crystal	space group	system	functional	result
CaB2S4	Cccm, no. 66	at 300 K	r2SCAN	lattice heat conductivity 9.0 W m⁻¹ K⁻¹; isotopically pure lattice thermal conductivity 9.4 W m⁻¹ K⁻¹; κ_L at 100 nm grain size 6.5 W m⁻¹ K⁻¹; thermal diffusivity α (lattice only) 5.1 mm²/s; volumetric specific heat at constant volume 1.76 MJ/(m³ K); heat-capacity-weighted phonon–phonon linewidth in per cent of frequency 1.1
ferric chloride	P312, no. 149	at 600 K	r2SCAN+U+rVV10	50% thermal conductivity accumulation frequency at 100 nm grain size 51 cm^-1; 90% thermal conductivity accumulation frequency at 100 nm grain size 126 cm^-1
C2/m BaBiO3(111) on Fm-3m MgO(100)	-	-	r2SCAN+rVV10	ideal work of separation (W_sep) 0.86 J/m^2; shortest nearest-neighbour distance across the interface 1.99 Å; interface dipole 0.09 eV
SrMg2Cu	Cmcm, no. 63	-	r2SCAN	450 nm reflectance 73 %; 550 nm reflectance 64 %; 633 nm reflectance 54 %; 650 nm reflectance 54 %